Computed values

Formula; Symmetry; Case; Method; Result
Rb3TbHo2O6; C2/m; -; DFT (r2SCAN); "electron effective mass along [010] 0.56 mₑ; electron effective mass along the a axis 0.56 mₑ; out-of-plane (⊥ ab) electron effective mass m* 0.64 mₑ"
Al3Te3I; Pnma; at 300 K; r2SCAN+rVV10; "phonon frequency below which 50% of the heat is carried 47 cm-1; phonon frequency below which 90% of the heat is carried 92 cm-1"
Zr2VPdN; P4/mmm; -; DFT (r2SCAN); "first-neighbor distance r(V–N) 1.97 Å; first-neighbor distance r(Zr–N) 2.23 Å; first-neighbor distance r(Zr–Pd) 2.98 Å"
SrNiP2O7; P21/c; at 300 K; r2SCAN+U; "phonon frequency below which 50% of the heat is carried 56 cm-1; phonon frequency below which 90% of the heat is carried 145 cm-1"